Simulation summary

Within AM05, BAl4Sb5 in Cm is found to have a unit cell volume of 538.0 Å³, a number of atoms in the cell of 20 and a volume per atom of 26.90 Å³.

Within PET-OMAD-S (machine-learned potential), K1 N3 in R-3m, rhombohedral is found to have a conventional cell volume (hexagonal axes, Z = 3) of 243.2 Å³ and a volume per atom of 20.27 Å³.

Within DFT (r2SCAN), Co1 Ni3 in Pnma, orthorhombic is found to have a unit cell volume (16 atoms) of 169.1 Å³.

zinc-blende CdTe in F-43m was studied in BLYP, where its cell volume equals 310.3 Å³ and its number of atoms in the cell equals 8.

Ca1 Cl1 S1 Tl1 in R3m, rhombohedral was studied in rev-vdW-DF2, where its unit cell volume (hexagonal axes) equals 332.5 Å³ and its number of formula units Z equals 3.

Within PET-OMat-S (machine-learned potential), Pb4 S1 Se2 Te1 in R3m, rhombohedral is found to have a unit cell volume (hexagonal axes, 24 atoms) of 732.8 Å³ and a volume per atom of 30.53 Å³.

Within vdW-DF-cx, Nb1 Se2 in P63/mmc, hexagonal is found to have a unit cell volume (6 atoms) of 125.6 Å³ and a volume per atom of 20.93 Å³.

Within DFT (r2SCAN), La4Au3Li in Pmm2 is found to have a cell volume (8 atoms) of 224.4 Å³ and a volume per atom of 28.05 Å³.

B1 In2 La1 Ru2 in P4/mmm, tetragonal was studied in DFT (r2SCAN), where its unit cell volume equals 112.4 Å³ and its number of atoms in the cell equals 6.

Within DFT (r2SCAN), Cd1 Cu2 S1 Sn1 Te3 in Cm, monoclinic is found to have a cell volume V of 443.7 Å³ and a number of atoms in the cell of 16.

B2 Mg1 N2 Ti2 in R-3m, rhombohedral was studied in DFT (PBE), where its conventional cell volume (hexagonal axes) equals 197.4 Å³ and its number of formula units Z equals 3.

Na5 Ni1 O2 S1 in P4/mmm, tetragonal was studied in DFT (PBE), where its cell volume V (Z = 1) equals 171.7 Å³.